Computed values

With B3LYP, we obtain for Fe2SiO4 (space group Pnma) (remark: in its own antiferromagnetic order) a net spin moment of 0.0 μB/atom.